At the r2SCAN level, Mg8Zn2Al (Immm) shows a DOS(EF) of 0.31 per eV per atom.
At the r2SCAN level, monoclinic Sc2NiSi (P21/m, #11) shows a DOS(EF) of 0.19 per eV per atom.
According to r2SCAN, rhombohedral LaSc5 (R32, #155) has a DOS(EF) of 1.42 per eV per atom.
At the r2SCAN level, Ti3Ni2Au (P-3m1) shows a DOS(EF) of 0.60 per eV per atom.
According to r2SCAN, tetragonal SrNiGa6 (P4/mmm, #123) has a DOS(EF) of 0.25 per eV per atom.
According to r2SCAN, orthorhombic ScZrSi2 (Amm2, #38) has a DOS(EF) of 0.38 per eV per atom.
According to r2SCAN+rVV10, orthorhombic Y3AlC3 (Pmma, #51) has a DOS(EF) of 0.29 per eV per atom.
According to r2SCAN+rVV10, tetragonal Ba2Cu3AgSb4 (P-4m2, #115) has a DOS(EF) of 0.33 per eV per atom.
According to r2SCAN, cubic ScNbZn4 (F-43m, #216) has a DOS(EF) of 0.32 per eV per atom.
According to r2SCAN, Y7Al2Te2 (Imm2) has a DOS(EF) of 0.46 per eV per atom.
At the r2SCAN level, tetragonal Ni5Ga2Sn (I4/mmm, #139) shows a DOS(EF) of 0.47 per eV per atom.
At the r2SCAN level, tetragonal SrCuAgAs2 (P4/nmm, #129) shows a DOS(EF) of 0.27 per eV per atom.
At the r2SCAN level, Ca2CuZn3Al4 (P-4m2) shows a DOS(EF) of 0.35 per eV per atom.
According to r2SCAN, tetragonal Nb2MoB2 (P4/mbm, #127) has a DOS(EF) of 0.26 per eV per atom.
According to r2SCAN, cubic Ba2Sr6Ir (Fm-3m, #225) has a DOS(EF) of 0.81 per eV per atom.
At the r2SCAN level, monoclinic La4RuSn2 (C2/m, #12) shows a DOS(EF) of 0.66 per eV per atom.
According to r2SCAN, MgFeRh2 (Fm-3m) has a DOS(EF) of 0.44 per eV per atom.
According to r2SCAN, monoclinic LaTa2O6 (C2/m, #12) has a DOS(EF) of 0.064 per eV per atom.
At the r2SCAN level, CrRhPd2 (P4/mmm) shows a DOS(EF) of 1.24 per eV per atom.
At the r2SCAN level, tetragonal YFePdSi2 (I-4m2, #119) shows a DOS(EF) of 0.63 per eV per atom.
According to r2SCAN, orthorhombic WMoNiRu (Pmmm, #47) has a DOS(EF) of 0.61 per eV per atom.
At the r2SCAN level, orthorhombic AmTaN3 (Pnma, #62) shows a DOS(EF) of 0.47 per eV per atom.
At the r2SCAN level, hexagonal ScCuAl (P-62m, #189) shows a DOS(EF) of 0.37 per eV per atom.
At the r2SCAN level, monoclinic Sr3ReO6 (P21/c, #14) shows a DOS(EF) of 0.091 per eV per atom.